Calculated properties

## WC-type TaAs
PET-MAD-S 1.6 (machine-learned potential) results
unit-cell volume (Z = 1): 34.70 Å³
volume per atom: 17.35 Å³

## BaSr2Zr3O9 (P-3m1, No. 164)
MACE-MPA-0 (machine-learned potential) results
unit-cell volume (15 atoms): 225.0 Å³

## ZrNb2MoB4 (R-3m, No. 166)
PET-OMAD-S (machine-learned potential) results
unit-cell volume (hexagonal axes): 293.6 Å³
number of atoms in the cell: 24

## BeAlGaTe3Se (P1)
r2SCAN results
unit-cell volume (Z = 1): 191.7 Å³